DFT results

DFT (r2SCAN) run on TiMoGe4 (space group Cmmm, orthorhombic) finished: electric field gradient (EFG) V_zz at titanium nuclei = -0.58 ×10²¹ V/m², η_Q(Ti) = 0.11, magnitude of e²qQ/h at the Ti site = 3.49 MHz, maximum titanium nuclear quadrupole resonance (NQR) frequency = 0.747 MHz, electric field gradient (EFG) V_zz at molybdenum nuclei = 1.47 ×10²¹ V/m², η_Q(Mo) = 0.46
DFT (PBEsol) run on NiPdTi2 (space group Pm, monoclinic) finished: density of states within about 0.2 eV of the Fermi energy = 1.066 states/eV per atom, ⟨v_F⟩ = 2.625 10⁵ m/s
r²SCAN shifted to the HSE06 gap run on ordered Cs0.25Rb0.5K0.25Au (space group R-3m, rhombohedral) finished: refractive index n (λ → ∞) = 2.56, ε_inf = 6.53, index of refraction at 589 nm = 3.34, birefringence in the long-wavelength limit = 0.007, 589 nm birefringence = 0.017, direct-transition absorption onset at α = 1 × 10⁴ cm⁻¹ = 1.74 eV
DFT (r2SCAN) run on Al2O3 (space group C2/m, monoclinic), Mn_i diffusion, θ-phase, net charge 0, unpaired electrons: 3 finished: barrier to migration in the [0 1 0] direction = 0.03 eV, upper bound on the migration barrier in the (2 0 -1) plane = 2.24 eV, E_m (3D, upper bound) = 2.65 eV